Computed values

| crystal | space group | method | result |
|---|---|---|---|
| GaPdBa₂ | R3m | r²SCAN+rVV10 | volume of the conventional unit cell (hexagonal axes) 456.7 Å³; number of atoms in the cell 12; volume per atom 38.06 Å³ |
| Fe11Si | Cmmm | DFT-r2SCAN | volume of the conventional unit cell 276.9 Å³; number of formula units Z 2; volume per atom 11.54 Å³ |
| Ru₄WSc₃ | R3̄m | DFT-r2SCAN | volume of the conventional unit cell (hexagonal axes, 24 atoms) 380.4 Å³ |
| ZnCd₅S₆ | Cm | DFT-r2SCAN | volume of the conventional unit cell 584.6 Å³; number of formula units Z 2; volume per atom 24.36 Å³ |
| CuRhCa₃ | P2₁/m | MACE-MPA-0 (machine-learned potential) | volume of the conventional unit cell 253.4 Å³; number of formula units Z 2; volume per atom 25.34 Å³ |
| Sr2ZrNbO6 | Fm-3m | DFT-r2SCAN | volume of the conventional unit cell 548.0 Å³; number of atoms in the cell 40 |
| Hg(UO2)2(SeO4)3 | P-1 | r²SCAN+rVV10 | volume of the conventional unit cell 662.2 Å³; number of formula units Z 2 |
| calcite (CaCO₃) | - | MS0 | volume of the conventional unit cell (hexagonal axes, 30 atoms) 375.1 Å³ |